* Ba4 O6 Pt1(01-12) surface [R-3c, rhombohedral], terminated by half a plane of Ba over O, from the bulk band edges: HSE06 (remark: The ionisation energy lies outside the usual range, so it may be wrong) surface ionization energy 2.08 eV
* Hf1 O8 W2 [P-3m1, trigonal]: r2SCAN+rVV10 shifted to the HSE06 gap refractive index extrapolated to infinite wavelength 1.94, electronic contribution to the dielectric constant 3.77, n(589 nm) 1.98, Δn (long-wavelength limit) 0.043, birefringence at 589 nm 0.046, Abbe coefficient 33
* AgGa4 [Cmcm]: r2SCAN spectral width of the indefinite-permittivity range 0.00 eV, mean imaginary dielectric constant ε₂ due to interband transitions at wavelengths of 800 to 2500 nm 58
* Cd2 Te3 Zn1 [P3m1, trigonal]: r2SCAN lowest q = 0 optical phonon frequency ν<sub>opt</sub> (minus sign if imaginary) 27.34 cm⁻¹, lattice thermal conductivity at 300 K, averaged over x, y and z 4.518 W/(m·K), basal-plane (⊥ c) lattice thermal conductivity at T = 300 K 4.467 W/(m·K), c-axis κ<sub>lat</sub> at 300 K 4.620 W/(m·K), average κ<sub>L</sub> at 300 K (isotopically pure) 4.601 W/(m·K)